According to r²SCAN shifted to the HSE06 gap, Sr2ZrF8 (C2/m) has a refractive index at 589 nm (perpendicular to the ab plane) of 1.55, a refractive index at 589 nm (along b) of 1.55 and a refractive index at 589 nm (along a) of 1.56.
At the DFT-r2SCAN level, Zr6C5N (C2/m, No. 12) shows an elastic constant (C46) of 6.1 GPa.